Computed values

* Fe3Sn (Pm-3m): DFT (r2SCAN) cell volume (Z = 1) 55.96 Å³
* Zn2Cd2Se3Te (Pm): Stillinger-Weber (force field) unit cell volume 211.9 Å³, number of atoms in the cell 8, volume per atom 26.49 Å³
* CsBaCO3F (P-6m2): DFT (r2SCAN) cell volume V 138.7 Å³, number of formula units Z 1
* PdCuSi3Ge (R3m): r²SCAN+rVV10 unit cell volume (hexagonal axes) 283.6 Å³, number of formula units Z 3
* Ba4SnCl10 (I4/m): DFT (r2SCAN) volume of the conventional unit cell 951.2 Å³, number of atoms in the cell 30
* VZn3 (Pm-3m): DFT (LDA) conventional cell volume 51.07 Å³, number of formula units Z 1
* BaMg2PtCu (P4/nmm): DFT (r2SCAN) volume of the unit cell 224.5 Å³, number of atoms in the cell 10, volume per atom 22.45 Å³
* CsNaF2 (P4/mmm): PBE+D3 volume of the conventional unit cell (4 atoms) 89.45 Å³
* BaSrZrTiO6 (Pmm2): DFT (r2SCAN) unit cell volume (20 atoms) 272.6 Å³, volume per atom 13.63 Å³
* IrCoSi2 (Pmn21): DFT-PBE cell volume V (Z = 2) 105.1 Å³, volume per atom 13.14 Å³
* MnNiSn (F-43m): DFT (LDA) unit cell volume (12 atoms) 187.3 Å³
* TlPbFCl2 (P21/m): r²SCAN+rVV10 unit-cell volume (10 atoms) 256.7 Å³